## Mo2C [P-31m]
r2SCAN results
total magnetic moment: 0.00 μB per formula unit

## FePtNi2 [I-4m2]
OFR2 results
total magnetic moment: 4.62 μB per formula unit

## Ir5Co [P-62m]
rMS-RPBEl results
remark: not the ground state
total magnetic moment: 2.24 μB per formula unit

## dimanganese arsenide [F-43m]
PBEsol results
remark: doubtful
total magnetic moment: 1.00 μB per formula unit

## B2 TiCo
r2SCAN results
total magnetic moment: 0.89 μB per formula unit

## Mg5Cd3Hf3SnO16 [P1]
r2SCAN+rVV10 results
total magnetic moment: 0.00 μB per formula unit

## BeAl2Se4 [I-4]
r2SCAN+rVV10 results
total magnetic moment: 0.00 μB per formula unit

## NaSmO2 [I41/amd]
LDA+U results
remark: other calculations of this phase find no net moment
total magnetic moment: 5.0 μB per formula unit

## CoRh4ZnGa2 [P4/mmm]
r2SCAN results
total magnetic moment: 3.31 μB per formula unit

## Y2RhSb [Pnma]
r2SCAN results
total magnetic moment: 0.4 μB per formula unit

## K3BaHf2W2O12 [P-4m2]
r2SCAN results
total magnetic moment: 0.00 μB per formula unit

## TaMoMn4 [P63mc]
r2SCAN results
total magnetic moment: 0.00 μB per formula unit

## LuMnFeO4 [R3m]
r2SCAN+U results
total magnetic moment: 0.00 μB per formula unit

## C2I [Pmma]
r2SCAN results
total magnetic moment: 0.00 μB per formula unit

## La2AsI2 [R-3m]
vdW-DF3-opt2 results
total magnetic moment: 0.00 μB per formula unit

## Ce2MnN2Cl2 [I4/mmm]
PBEsol results
remark: doubtful; another spin order may be lower
total magnetic moment: 1.57 μB per formula unit

## NaAlC [P63/mmc]
r2SCAN results
total magnetic moment: 0.00 μB per formula unit

## CsHf12B27 [P-3m1]
r2SCAN results
total magnetic moment: 0.00 μB per formula unit

## C13H9CoNO5 [C2/c]
r2SCAN+rVV10 results
total magnetic moment: 3.00 μB per formula unit

## ferruccite (sodium fluoborate) [Cmcm]
HSE06 results
total magnetic moment: 0.00 μB per formula unit

## Ti3IrGa2 [P4/mmm]
r2SCAN results
total magnetic moment: 0.11 μB per formula unit

## AgCuCr2Se4 [Cm]
LDA results
remark: another spin order may be lower
total magnetic moment: 6.0 μB per formula unit

## tantalum monophosphide [I41md]
r2SCAN results
total magnetic moment: 0.00 μB per formula unit

## LaHfCo10 [Pmmm]
r2SCAN results
total magnetic moment: 14.95 μB per formula unit

## Au4Hf3O8 [R-3m]
r2SCAN results
total magnetic moment: 0.00 μB per formula unit

## siderite (iron(II) carbonate) [R-3c]
r2SCAN results
total magnetic moment: 0.00 μB per formula unit

## MnFeCo2As2 [P21/m]
PBE results
total magnetic moment: 5.37 μB per formula unit

## CsBaPtAu [P21/m]
PBE results
total magnetic moment: 0.00 μB per formula unit

## LiCoAsO4 [Cmcm]
r2SCAN+U results
total magnetic moment: 0.00 μB per formula unit

## CaAl3P3 [P63mc]
r2SCAN results
total magnetic moment: 0.00 μB per formula unit

## lithium indium double tungstate [C2/c]
HSE06 results
total magnetic moment: 0.00 μB per formula unit

## BaRh2GeAs [I4mm]
r2SCAN results
total magnetic moment: 0.00 μB per formula unit